Y4Ni2AlGe4 (C2/m)
functional: r2SCAN meta-GGA
absorption cross section per unit volume of a small sphere in water from 400 to 700 nm: 13 μm²/μm³
absorption cross section per unit volume of a small sphere in water from 700 to 1350 nm: 4.9 μm²/μm³